Calculated properties

HfTaS2Se2 (space group Cm), sheet, 2 layers / HSEsol (remark: doubtful) / work function: 5.00 eV